First-principles data

DFT (r2SCAN) run on YAl3N4 in R3m finished: unit-cell volume (hexagonal axes, 24 atoms) = 291.2 Å³
optPBE-vdW run on Rh3Li2 in R-3m finished: unit-cell volume (hexagonal axes) = 218.0 Å³, number of formula units Z = 3
GAM run on Ga2AlAs2Sb in P3m1 finished: unit-cell volume = 321.7 Å³, number of atoms in the cell = 12
DFT (PBE) run on Ti4InAlO2 in P-6m2 finished: unit-cell volume = 110.4 Å³, number of formula units Z = 1
DFT (PBEsol) run on IrFe8 in I4/mmm (remark: doubtful) finished: unit-cell volume (Z = 2) = 192.0 Å³
GFN1-xTB (tight binding) run on TiSi4C5 in P3m1 finished: unit-cell volume = 112.9 Å³, number of atoms in the cell = 10
DFT (PBEsol) run on Fe2P-type Pt2Ge finished: unit-cell volume = 136.9 Å³, number of atoms in the cell = 9
r2SCAN+rVV10 run on boron antimonide (BSb) in P6_3/mmc finished: unit-cell volume = 94.24 Å³, number of atoms in the cell = 4